At the DFT (PBEsol) level, orthorhombic Ni₃CoSi₈ in No. 65 shows a unit cell volume (24 atoms) of 307.0 Å³ and a volume per atom of 12.79 Å³.
According to r2SCAN meta-GGA, rhombohedral Ga₃YN₄ in No. 160 has a unit cell volume (hexagonal axes) of 310.4 Å³ and a number of atoms in the cell of 24.
According to r2SCAN+D4, monoclinic AsPSe₃ in No. 14 has a unit cell volume of 542.2 Å³, a number of formula units Z of 4 and a volume per atom of 27.11 Å³.
At the optPBE-vdW level, orthorhombic RhMoTa₆ in No. 65 shows a unit cell volume of 277.8 Å³ and a number of atoms in the cell of 16.
According to r2SCAN meta-GGA, HfTiCAs in P63mc has a unit cell volume (Z = 2) of 116.7 Å³ and a volume per atom of 14.59 Å³.
At the DFT (PBEsol) level, rhombohedral W₂V₆TiTa₃ in No. 160 shows a unit cell volume (hexagonal axes, Z = 3) of 544.4 Å³.
At the SCAN+rVV10 level, In4GaAlP2As4 in P1 shows a unit cell volume of 301.8 Å³, a number of formula units Z of 1 and a volume per atom of 25.15 Å³.
According to r2SCAN meta-GGA, rhombohedral Be₂CdO₃ in No. 167 has a unit cell volume (hexagonal axes, 36 atoms) of 431.6 Å³.